Calculated properties

Within DFT-HSE06, MnO (Pca2_1) is found to have a magnetic moment per atom of 0.00 μ_B/atom.
NpMoC2 (Pnma) was studied in DFT-r2SCAN, where its E_form equals -0.33 eV atom⁻¹.
Cs2Gd6N2Te7 (C2/m) (600 K) was studied in r2SCAN+rVV10, where its median phonon group velocity (heat-carrying modes, κ_max direction) equals 1.2 km/s and its median relaxation time τ of the heat carriers in the direction of maximum thermal conductivity equals 3.2 ps.
C4H6N6O (Cc) was studied in r2SCAN+rVV10, where its energy above the convex hull equals 215 meV/atom, its cohesive energy equals 4.63 eV atom⁻¹ and its crystal density equals 1.66 g/cc.
Ga2V2O7 (C2/c) was studied in r2SCAN+U shifted to the HSE06 gap, where its refractive index at 37° from [001] at a wavelength of 589 nm equals 2.06, its RI at 589 nm (along b) equals 2.13 and its refractive index at 589 nm in a direction 22° from the a axis equals 3.12.
N on Se's site in InSe3 (P1) (site 1a at 0.98 0.73 0.35) was studied in r2SCAN+rVV10 with HSE06 band edges, where its ZPL energy for electron capture by the 0 charge state equals 0.72 eV, its d_FC (electron capture, initial charge state 0) equals 0.55 eV, its mean phonon energy E_ph for capture of an electron by the 0 charge state equals 28 meV, its Huang–Rhys factor S (lower bound, electron capture, q = 0) equals 19.3 and its classical ΔE_b for nonradiative electron capture at charge 0 equals 0.01 eV.
Ba2AgNpS5 (Cmc2_1) was studied in r2SCAN+rVV10, where its m_h* (∥ c) equals 1.6 m₀, its a-axis hole mass m_h,a equals 2.5 m₀ and its effective hole mass parallel to b equals 9.7 m₀.
Within DFT-HSE06, Ta7Mo (P4/mmm) is found to have a minimum optical phonon frequency ω_min at the Γ point (imaginary modes negative) of 91.30 1/cm.
Within DFT-r2SCAN, Ni3RhGe4 (Pm) is found to have a L* (CIELAB colour) of 77, a CIE a* of -1, a colour coordinate b* of 3 and a C*_ab of 3.
MoCr2Si6 (C222) (600 K) was studied in DFT-r2SCAN, where its grain-interior phonon thermal conductivity parallel to a at 100 nm grain size equals 6.4 W/m·K, its single-grain lattice thermal conductivity κ_l (b axis, 100 nm grain) equals 6.7 W/m·K and its intragrain lattice thermal conductivity along c for a grain size of 100 nm equals 8.2 W/m·K.
MgPt2Al (P4/mmm) was studied in r2SCAN+rVV10, where its near-Fermi-level density of states (DOS, window half-width ≈ 0.2 eV) equals 0.256 states/eV per atom, its avg. Fermi velocity v_F equals 7.751 10⁵ m/s, its directionally averaged bare plasma frequency equals 6.542 eV, its free-carrier plasma energy in the ab plane equals 6.106 eV, its c-axis Drude plasma frequency equals 7.335 eV and its directionally averaged resistivity–mean free path product equals 13.32 10⁻¹⁶ Ω m².
Within PBEsol+DMFT, Ca2CrO4 (I4/mmm) (+1.5% shear deformation between [110] and [001]) is found to have a largest screened d-shell local moment in the paramagnetic phase of 1.744 μB, a largest instantaneous d-shell magnetic moment of 2.282 μB and a QP mass enhancement of 3.476.
Within PBEsol+SOC, Fe6InSi (P4/mmm) is found to have a magnetic moment per atom of 1.41 μ_B/atom.
Within r2SCAN+rVV10, BiS2 (C2/m) is found to have a cell volume per atom of 24.5 Å3/atom.
Cs2VOF5 (I4mm) was studied in DFT-r2SCAN, where its modulus of the vanadium nuclear quadrupole coupling e²Qq/h equals 11.7 MHz, its highest pure quadrupole resonance frequency of vanadium equals 2.50 MHz, its electric field gradient (EFG) V_zz at oxygen nuclei equals -3.63 ×10²¹ V/m², its quadrupole asymmetry parameter for oxygen equals 0.00, its modulus of the oxygen nuclear quadrupole coupling e²Qq/h equals 2.25 MHz and its highest pure quadrupole resonance frequency of oxygen equals 0.674 MHz.
V4C2SbS (P-6m2) was studied in DFT-r2SCAN, where its orbital-resolved DOS at E_F for V 3d (eV⁻¹ per V atom) equals 1.03, its orbital-resolved DOS at E_F for C 2p (eV⁻¹ per C atom) equals 0.056, its orbital-resolved DOS at E_F for Sb 5s (eV⁻¹ per Sb atom) equals 0.021, its orbital-resolved DOS at E_F for Sb 5p (eV⁻¹ per Sb atom) equals 0.35 and its orbital-resolved DOS at E_F for S 3p (eV⁻¹ per S atom) equals 0.091.